Computed values

r2SCAN with HSE06 band edges predicts that Si_Al in BaAlNbO5 (space group C2/c, #15) (in the growth that favours it most) (remark: further charges may be stable) has a formation energy with Fermi level at valence band top (charge +1) of -3.57 eV. r²SCAN predicts that the (010) surface of CuInSeS (space group Cc) (ending in CuS over In) has an outer atoms move out from slab middle (S) of -0.07 Å and an outer atoms move out from slab middle (Cu) of -0.69 Å. r2SCAN+rVV10 predicts that a-In19Sb49Te32 (at.%) (remark: a learned potential made the glass) has a harmonic heat capacity (500 K) of 0.202 J/(g K) and a harmonic heat capacity (600 K) of 0.203 J/(g K). HSE06+BSE predicts that LaCO (space group C2/m) (remark: doubtful) has a binding energy of the lowest direct exciton of 0.502 eV and a refractive index at 589 nm with excitons of 2.207. r²SCAN gives ZnMnAl4Se8 (space group C2) a mean Bader basin volume (Zn) of 14.9 Å³, a mean Bader basin volume (Mn) of 15.2 Å³, a mean Bader basin volume (Al) of 6.3 Å³ and a mean Bader basin volume (Se) of 36.2 Å³. r²SCAN predicts that Zr3InN (space group C2/m) has a mean Bader basin volume (Zr) of 17.7 Å³, a mean Bader basin volume (In) of 28.0 Å³ and a mean Bader basin volume (N) of 12.3 Å³. r²SCAN gives ZnInGa2 (space group P21/m, #11) a plasma frequency of 8.29 eV, a rms Fermi velocity of 12.3 ×10⁵ m/s, a resistivity times mean free path of 9.33 ×10⁻¹⁶ Ω m², a lowest plasma frequency of 7.92 eV, a highest plasma frequency of 8.49 eV and a resistivity times mean free path along best axis of 8.83 ×10⁻¹⁶ Ω m². r²SCAN gives Sc3Ag4 (space group I4/mmm, #139) a bulk modulus of 88 GPa. r2SCAN+rVV10 gives KPt2Se3 (space group R-3m, #166) (at 300 K) a lattice thermal conductivity of 3.6 W/(m K), an isotopically pure lattice thermal conductivity of 3.7 W/(m K), a lattice thermal conductivity in 100 nm grains of 2.1 W/(m K), a lattice thermal diffusivity of 2.3 mm²/s, an isochoric heat capacity of 1.59 MJ/(m³ K) and a heat capacity weighted anharmonic linewidth percent of frequency of 1.1. r²SCAN predicts that Mn12P5 (space group I4/m, #87) has a states at the Fermi level of 0.39 per eV per atom. r2SCAN+U gives Mn3O4F2 (space group Cm, #8) a magnetic moment of 0.00 μB/atom. r²SCAN gives Y2CoPd (space group P4/mmm, #123) a mean Bader charge (Y) of 1.54 e, a mean Bader charge (Co) of -1.47 e and a mean Bader charge (Pd) of -1.61 e.